Computed values

[r2SCAN+U] monoclinic Mg2MnNb2O8 (C2/c), evaluated at temperature T = 300 K: κ_L,a = 4.1 W/m-K, κ_ph ∥ b = 4.3 W/m-K, lattice thermal conductivity κ_l in the c direction = 6.1 W/m-K
[DFT (r2SCAN)] tetragonal Zr2FePtBi2 (I-42d), evaluated at temperature T = 600 K: phonon thermal conductivity = 3.4 W/m-K, lattice thermal conductivity κ_l in the absence of isotopic disorder = 3.4 W/m-K, κ_lat (grain size 100 nm) = 2.4 W/m-K, thermal diffusivity α (lattice only) = 1.8 mm²/s, volumetric heat capacity at constant volume = 1.92 MJ/(m³ K), heat-capacity-weighted anharmonic linewidth (% of frequency) = 1.5
[DFT (r2SCAN)] monoclinic BaNb2O6 (C2/m), evaluated at temperature T = 300 K: phonon thermal conductivity = 3.7 W/m-K, lattice thermal conductivity κ_l in the absence of isotopic disorder = 3.7 W/m-K, κ_lat (grain size 100 nm) = 2.7 W/m-K, thermal diffusivity α (lattice only) = 1.8 mm²/s, volumetric heat capacity at constant volume = 2.03 MJ/(m³ K), heat-capacity-weighted anharmonic linewidth (% of frequency) = 3.7
[r2SCAN+rVV10] CdI2-type MgCl2, evaluated at temperature T = 600 K: phonon thermal conductivity = 3.5 W/m-K, lattice thermal conductivity κ_l in the absence of isotopic disorder = 3.5 W/m-K, κ_lat (grain size 100 nm) = 3.0 W/m-K, thermal diffusivity α (lattice only) = 1.9 mm²/s, volumetric heat capacity at constant volume = 1.83 MJ/(m³ K), heat-capacity-weighted anharmonic linewidth (% of frequency) = 5.2
[r2SCAN+rVV10] rhombohedral SrBi2Te4 (R-3m), evaluated at temperature T = 300 K: phonon thermal conductivity = 1.9 W/m-K, lattice thermal conductivity κ_l in the absence of isotopic disorder = 1.9 W/m-K, κ_lat (grain size 100 nm) = 1.3 W/m-K, thermal diffusivity α (lattice only) = 1.6 mm²/s, volumetric heat capacity at constant volume = 1.14 MJ/(m³ K), heat-capacity-weighted anharmonic linewidth (% of frequency) = 1.9
[DFT (r2SCAN)] hexagonal Mg2ZnBN3 (P6_3/mmc), evaluated at temperature T = 300 K: κ_L,a = 39 W/m-K, κ_ph ∥ b = 39 W/m-K, lattice thermal conductivity κ_l in the c direction = 17 W/m-K
[r2SCAN+U] orthorhombic ZnNiPt2O6 (Cmmm), evaluated at temperature T = 300 K: κ_L,a = 24 W/m-K, κ_ph ∥ b = 19 W/m-K, lattice thermal conductivity κ_l in the c direction = 36 W/m-K
[r2SCAN+rVV10] triclinic MgAl2TeSe3 (P1), evaluated at temperature T = 600 K: phonon thermal conductivity = 3.4 W/m-K, lattice thermal conductivity κ_l in the absence of isotopic disorder = 3.5 W/m-K, κ_lat (grain size 100 nm) = 2.3 W/m-K, thermal diffusivity α (lattice only) = 2.3 mm²/s, volumetric heat capacity at constant volume = 1.50 MJ/(m³ K), heat-capacity-weighted anharmonic linewidth (% of frequency) = 1.9
[DFT (r2SCAN)] orthorhombic W2C (Pbcn), evaluated at temperature T = 600 K (remark: metallic, and in good metals electrons carry most of the heat; by r2SCAN, their part is 22 W/(m K) at 300 K; the lattice part leaves out scattering by electrons, so may be too high): phonon thermal conductivity = 8.2 W/m-K, lattice thermal conductivity κ_l in the absence of isotopic disorder = 8.6 W/m-K, κ_lat (grain size 100 nm) = 6.2 W/m-K, thermal diffusivity α (lattice only) = 2.7 mm²/s, volumetric heat capacity at constant volume = 3.09 MJ/(m³ K), heat-capacity-weighted anharmonic linewidth (% of frequency) = 0.55
[DFT (r2SCAN)] rhombohedral Ca3PtO6 (R-3), evaluated at temperature T = 300 K (remark: metallic, and in good metals electrons carry most of the heat; the lattice part leaves out scattering by electrons, so may be too high): phonon thermal conductivity = 6.6 W/m-K, lattice thermal conductivity κ_l in the absence of isotopic disorder = 6.6 W/m-K, κ_lat (grain size 100 nm) = 3.9 W/m-K, thermal diffusivity α (lattice only) = 2.8 mm²/s, volumetric heat capacity at constant volume = 2.39 MJ/(m³ K), heat-capacity-weighted anharmonic linewidth (% of frequency) = 1.8
[DFT (r2SCAN)] monoclinic GaTaO4 (C2/m), evaluated at temperature T = 300 K: κ_L,a = 7.2 W/m-K, κ_ph ∥ b = 12 W/m-K, lattice thermal conductivity κ_l in the c direction = 8.1 W/m-K
[DFT (r2SCAN)] double perovskite Ba2CaTeO6, evaluated at temperature T = 600 K: phonon thermal conductivity = 1.6 W/m-K, lattice thermal conductivity κ_l in the absence of isotopic disorder = 1.6 W/m-K, κ_lat (grain size 100 nm) = 1.5 W/m-K, thermal diffusivity α (lattice only) = 0.63 mm²/s, volumetric heat capacity at constant volume = 2.61 MJ/(m³ K), heat-capacity-weighted anharmonic linewidth (% of frequency) = 6.8
[DFT (r2SCAN)] hexagonal NaNbSeS (P6_3mc), evaluated at temperature T = 300 K: κ_L,a = 14 W/m-K, κ_ph ∥ b = 14 W/m-K, lattice thermal conductivity κ_l in the c direction = 3.2 W/m-K
[DFT (r2SCAN)] orthorhombic BaCaPb (Pnma), evaluated at temperature T = 600 K: phonon thermal conductivity = 0.77 W/m-K, lattice thermal conductivity κ_l in the absence of isotopic disorder = 0.77 W/m-K, κ_lat (grain size 100 nm) = 0.65 W/m-K, thermal diffusivity α (lattice only) = 0.73 mm²/s, volumetric heat capacity at constant volume = 1.06 MJ/(m³ K), heat-capacity-weighted anharmonic linewidth (% of frequency) = 2.9
[DFT (r2SCAN)] Li2ZnSiO4 (P21/c), at 600 K: κ_L,a = 4.8 W/m-K, κ_ph ∥ b = 4.1 W/m-K, lattice thermal conductivity κ_l in the c direction = 4.7 W/m-K
[DFT (r2SCAN)] tetragonal Zn2SnO4 (P4_122), evaluated at temperature T = 300 K: κ_L,a = 9.5 W/m-K, κ_ph ∥ b = 9.5 W/m-K, lattice thermal conductivity κ_l in the c direction = 9.9 W/m-K
[DFT (r2SCAN)] hexagonal Gd3CuSnS7 (P6_3), evaluated at temperature T = 300 K: phonon thermal conductivity = 1.1 W/m-K, lattice thermal conductivity κ_l in the absence of isotopic disorder = 1.1 W/m-K, κ_lat (grain size 100 nm) = 0.88 W/m-K, thermal diffusivity α (lattice only) = 0.65 mm²/s, volumetric heat capacity at constant volume = 1.75 MJ/(m³ K), heat-capacity-weighted anharmonic linewidth (% of frequency) = 2.2
[DFT (r2SCAN)] monoclinic Zr(PO4)F (C2/c), evaluated at temperature T = 600 K: phonon thermal conductivity = 2.4 W/m-K, lattice thermal conductivity κ_l in the absence of isotopic disorder = 2.4 W/m-K, κ_lat (grain size 100 nm) = 2.1 W/m-K, thermal diffusivity α (lattice only) = 0.90 mm²/s, volumetric heat capacity at constant volume = 2.62 MJ/(m³ K), heat-capacity-weighted anharmonic linewidth (% of frequency) = 5.2
[r2SCAN+rVV10] KNaTe (Pnma), at 300 K: κ_L,a = 1.2 W/m-K, κ_ph ∥ b = 1.5 W/m-K, lattice thermal conductivity κ_l in the c direction = 1.3 W/m-K
[r2SCAN+rVV10] rhombohedral Li3LaTe3 (R-3), evaluated at temperature T = 300 K: κ_L,a = 2.5 W/m-K, κ_ph ∥ b = 2.5 W/m-K, lattice thermal conductivity κ_l in the c direction = 3.1 W/m-K
[r2SCAN+U] tetragonal YFeO4 (I4_1/amd), evaluated at temperature T = 300 K: κ_L,a = 6.7 W/m-K, κ_ph ∥ b = 6.7 W/m-K, lattice thermal conductivity κ_l in the c direction = 10 W/m-K
[r2SCAN+rVV10] CrMoS4 (P-6m2), at 600 K: κ_L,a = 37 W/m-K, κ_ph ∥ b = 37 W/m-K, lattice thermal conductivity κ_l in the c direction = 1.1 W/m-K
[DFT (r2SCAN)] monoclinic BaY2Ge3O10 (P2_1/m), evaluated at temperature T = 600 K: κ_L,a = 1.9 W/m-K, κ_ph ∥ b = 1.6 W/m-K, lattice thermal conductivity κ_l in the c direction = 1.9 W/m-K
[DFT (r2SCAN)] rhombohedral Mg3TeO6 (R3), evaluated at temperature T = 600 K: phonon thermal conductivity = 5.3 W/m-K, lattice thermal conductivity κ_l in the absence of isotopic disorder = 5.3 W/m-K, κ_lat (grain size 100 nm) = 4.0 W/m-K, thermal diffusivity α (lattice only) = 1.5 mm²/s, volumetric heat capacity at constant volume = 3.57 MJ/(m³ K), heat-capacity-weighted anharmonic linewidth (% of frequency) = 2.6
[DFT (r2SCAN)] Sc7BCl12 (R3), at 300 K: phonon thermal conductivity = 2.1 W/m-K, lattice thermal conductivity κ_l in the absence of isotopic disorder = 2.2 W/m-K, κ_lat (grain size 100 nm) = 1.6 W/m-K, thermal diffusivity α (lattice only) = 1.3 mm²/s, volumetric heat capacity at constant volume = 1.71 MJ/(m³ K), heat-capacity-weighted anharmonic linewidth (% of frequency) = 1.5
[r2SCAN+U] orthorhombic Sr4Mn3O10 (Cmce), evaluated at temperature T = 300 K: phonon thermal conductivity = 2.0 W/m-K, lattice thermal conductivity κ_l in the absence of isotopic disorder = 2.0 W/m-K, κ_lat (grain size 100 nm) = 1.8 W/m-K, thermal diffusivity α (lattice only) = 0.78 mm²/s, volumetric heat capacity at constant volume = 2.58 MJ/(m³ K), heat-capacity-weighted anharmonic linewidth (% of frequency) = 3.2
[DFT (r2SCAN)] tetragonal Ca4BiAsO (I4mm), evaluated at temperature T = 300 K: phonon thermal conductivity = 2.9 W/m-K, lattice thermal conductivity κ_l in the absence of isotopic disorder = 2.9 W/m-K, κ_lat (grain size 100 nm) = 2.0 W/m-K, thermal diffusivity α (lattice only) = 1.9 mm²/s, volumetric heat capacity at constant volume = 1.55 MJ/(m³ K), heat-capacity-weighted anharmonic linewidth (% of frequency) = 2.2
[DFT (r2SCAN)] tetragonal Ba2ZrTiN4 (P4mm), evaluated at temperature T = 600 K: phonon thermal conductivity = 3.1 W/m-K, lattice thermal conductivity κ_l in the absence of isotopic disorder = 3.1 W/m-K, κ_lat (grain size 100 nm) = 2.4 W/m-K, thermal diffusivity α (lattice only) = 1.4 mm²/s, volumetric heat capacity at constant volume = 2.28 MJ/(m³ K), heat-capacity-weighted anharmonic linewidth (% of frequency) = 4.2
[DFT (r2SCAN)] monoclinic Y2RuO6 (P2_1/c), evaluated at temperature T = 600 K: phonon thermal conductivity = 1.8 W/m-K, lattice thermal conductivity κ_l in the absence of isotopic disorder = 1.8 W/m-K, κ_lat (grain size 100 nm) = 1.5 W/m-K, thermal diffusivity α (lattice only) = 0.60 mm²/s, volumetric heat capacity at constant volume = 3.02 MJ/(m³ K), heat-capacity-weighted anharmonic linewidth (% of frequency) = 6.8
[DFT (r2SCAN)] TaBO4 (I41/amd), at 600 K: phonon thermal conductivity = 19 W/m-K, lattice thermal conductivity κ_l in the absence of isotopic disorder = 19 W/m-K, κ_lat (grain size 100 nm) = 11 W/m-K, thermal diffusivity α (lattice only) = 4.7 mm²/s, volumetric heat capacity at constant volume = 3.98 MJ/(m³ K), heat-capacity-weighted anharmonic linewidth (% of frequency) = 1.6
[DFT (r2SCAN)] C15 TaV2 (Fd-3m), at 600 K (remark: metallic, and in good metals electrons carry most of the heat; by r2SCAN, their part is 7 W/(m K) at 300 K; the lattice part leaves out scattering by electrons, so may be too high): phonon thermal conductivity = 13 W/m-K, lattice thermal conductivity κ_l in the absence of isotopic disorder = 13 W/m-K, κ_lat (grain size 100 nm) = 8.4 W/m-K, thermal diffusivity α (lattice only) = 4.9 mm²/s, volumetric heat capacity at constant volume = 2.72 MJ/(m³ K), heat-capacity-weighted anharmonic linewidth (% of frequency) = 0.56
[r2SCAN+rVV10] Ga3AsTeSe2 (Cm), at 300 K: κ_L,a = 6.3 W/m-K, κ_ph ∥ b = 9.3 W/m-K, lattice thermal conductivity κ_l in the c direction = 6.1 W/m-K